formula & symmetry & functional & saturation magnetisation μ_0M_s [T] \\
\hline
Ba$_{2}$CoF$_{6}$ & Cmce & r2SCAN+U & 0.23 \\